{"formula": "SnSrOTe", "sg": "Pnma, #62", "xc": "HSE06+SOC", "S_undoped(900 K) [uV/K]": 68}
{"formula": "PdNa₂H₂", "sg": "I4/mmm, #139", "xc": "r²SCAN+SOC", "remark": "The undoped crystal's own electrons and holes change the coefficient by 10 μV/K or more up to 10²⁰ per cm³ at 300 K, up to 10²¹ at 600 K and up to 10²¹ at 900 K, and the second set's often at heavier doping and lower temperature too. Those values, of which some even have their sign reversed, hang on the overlap, and on giving electrons and holes the same relaxation time. r2SCAN can close a real gap. HSE06 gives these bands no gap", "S_undoped(300 K) [uV/K]": -28, "S_undoped(600 K) [uV/K]": -45, "S_undoped(900 K) [uV/K]": -55}
{"formula": "niobium(IV) oxide", "sg": "I4₁/a, #88", "xc": "HSE06+SOC", "intrinsic Seebeck coefficient along the a axis at 900 K [uV/K]": -751, "thermoelectric power of the undoped crystal parallel to the c axis at 900 K [uV/K]": -204}
{"formula": "Ba₃RhC₃N₃", "sg": "P6₃/m, #176", "xc": "HSE06+SOC", "S_undoped(600 K) [uV/K]": -329, "S_undoped(900 K) [uV/K]": -234}
{"formula": "ordered Mg₀.₁₂₅Zn₀.₈₇₅O", "sg": "P3m1, #156", "xc": "r²SCAN+SOC", "intrinsic Seebeck coefficient along the a axis at 900 K [uV/K]": -675, "thermoelectric power of the undoped crystal parallel to the c axis at 900 K [uV/K]": -719}
{"formula": "Cd₂HgSeS₂", "sg": "Cmc2₁, #36", "xc": "HSE06+SOC", "intrinsic Seebeck coefficient along the a axis at 900 K [uV/K]": -586, "thermoelectric power of the undoped crystal parallel to the b axis at 900 K [uV/K]": -575, "thermoelectric power of the undoped crystal parallel to the c axis at 900 K [uV/K]": -606}
{"formula": "HgCu₂GeSeS₃", "sg": "Cm, #8", "xc": "r²SCAN+SOC", "remark": "The undoped crystal's own electrons and holes change the coefficient by 10 μV/K or more up to 10¹⁸ per cm³ at 300 K, up to 10¹⁹ at 600 K and up to 10²⁰ at 900 K, and the second set's often at heavier doping and lower temperature too. Those values, of which some even have their sign reversed, hang on the gap, and on giving electrons and holes the same relaxation time. r2SCAN usually makes a gap too narrow. HSE06 gives these bands a gap of 0.95 eV", "S_undoped(300 K) [uV/K]": -270, "S_undoped(600 K) [uV/K]": -128, "S_undoped(900 K) [uV/K]": -95}
{"formula": "HgAg₂SiSe₂S₂", "sg": "Fmm2, #42", "xc": "r²SCAN+SOC", "remark": "The undoped crystal's own electrons and holes change the coefficient by 10 μV/K or more up to 10¹⁸ per cm³ at 600 K and up to 10¹⁹ at 900 K, and the second set's often at heavier doping and lower temperature too. Those values, of which some even have their sign reversed, hang on the gap, and on giving electrons and holes the same relaxation time. r2SCAN usually makes a gap too narrow. HSE06 gives these bands a gap of 1.08 eV", "S_undoped(300 K) [uV/K]": -515, "S_undoped(600 K) [uV/K]": -266, "S_undoped(900 K) [uV/K]": -191}
{"formula": "Cu₂Mg₂Ba₃Sb₄", "sg": "P3̄m1, #164", "xc": "r²SCAN+SOC", "remark": "The undoped crystal's own electrons and holes change the coefficient by 10 μV/K or more up to 10¹⁹ per cm³ at 600 K and up to 10¹⁹ at 900 K, and the second set's often at heavier doping and lower temperature too. Those values hang on the gap, and on giving electrons and holes the same relaxation time. r2SCAN usually makes a gap too narrow. HSE06 gives these bands a gap of 0.56 eV", "S_undoped(300 K) [uV/K]": 270, "S_undoped(600 K) [uV/K]": 101, "S_undoped(900 K) [uV/K]": 53}
{"formula": "chromium diphosphide", "sg": "C2/m, #12", "xc": "r²SCAN+SOC", "remark": "The undoped crystal's own electrons and holes change the coefficient by 10 μV/K or more up to 10²¹ per cm³ at 300 K, up to 10²¹ at 600 K and up to 10²¹ at 900 K, and the second set's often at heavier doping and lower temperature too. Those values hang on the overlap, and on giving electrons and holes the same relaxation time. r2SCAN can close a real gap. HSE06 gives these bands no gap", "S_undoped(300 K) [uV/K]": 11, "S_undoped(600 K) [uV/K]": 17, "S_undoped(900 K) [uV/K]": 16}
{"formula": "SnScSe₃", "sg": "Cmc2₁, #36", "xc": "HSE06+SOC", "thermoelectric power of the undoped crystal parallel to the c axis at room temperature [uV/K]": 2, "thermoelectric power of the undoped crystal parallel to the c axis at 600 K [uV/K]": 3, "thermoelectric power of the undoped crystal parallel to the c axis at 900 K [uV/K]": 3}
{"formula": "RhBi₂AgO₆", "sg": "R3, #146", "xc": "r²SCAN+SOC", "remark": "The undoped crystal's own electrons and holes change the coefficient by 10 μV/K or more up to 10¹⁹ per cm³ at 300 K, up to 10²⁰ at 600 K and up to 10²¹ at 900 K, and the second set's often at heavier doping and lower temperature too. Those values, of which some even have their sign reversed, hang on the gap, and on giving electrons and holes the same relaxation time. r2SCAN usually makes a gap too narrow. HSE06 gives these bands a gap of 0.86 eV", "S_undoped(300 K) [uV/K]": -146, "S_undoped(600 K) [uV/K]": -114, "S_undoped(900 K) [uV/K]": -100}
{"formula": "TaS3", "sg": "P21/m", "xc": "r²SCAN+SOC", "remark": "The undoped crystal's own electrons and holes change the coefficient by 10 μV/K or more up to 10¹⁹ per cm³ at 300 K, up to 10²⁰ at 600 K and up to 10²⁰ at 900 K, and the second set's often at heavier doping and lower temperature too. Those values, of which some even have their sign reversed, hang on the gap, and on giving electrons and holes the same relaxation time. r2SCAN usually makes a gap too narrow. HSE06 gives these bands a gap of 0.49 eV", "zero-doping Seebeck coefficient at room temperature in the third most conductive principal direction [uV/K]": -122, "zero-doping Seebeck coefficient at 600 K in the third most conductive principal direction [uV/K]": -53, "zero-doping Seebeck coefficient at 900 K in the third most conductive principal direction [uV/K]": -24}
{"formula": "AsTe", "sg": "P3̄m1, #164", "xc": "r²SCAN+SOC", "remark": "The undoped crystal's own electrons and holes change the coefficient by 10 μV/K or more up to 10¹⁹ per cm³ at 300 K, up to 10²⁰ at 600 K and up to 10²⁰ at 900 K, and the second set's often at heavier doping and lower temperature too. Those values, of which some even have their sign reversed, hang on the overlap, and on giving electrons and holes the same relaxation time. r2SCAN can close a real gap", "S_undoped(300 K) [uV/K]": -38}
{"formula": "ordered Ba₁.₅Sr₀.₅Sn", "sg": "Ibam, #72", "xc": "r²SCAN+SOC", "remark": "The undoped crystal's own electrons and holes change the coefficient by 10 μV/K or more up to 10¹⁸ per cm³ at 300 K, up to 10¹⁹ at 600 K and up to 10²⁰ at 900 K, and the second set's often at heavier doping and lower temperature too. Those values hang on the gap, and on giving electrons and holes the same relaxation time. r2SCAN usually makes a gap too narrow", "S_undoped(300 K) [uV/K]": -98, "S_undoped(600 K) [uV/K]": -25}
{"formula": "Ge2Se3S", "sg": "Cm", "xc": "r²SCAN+SOC", "S_undoped(900 K) [uV/K]": -488}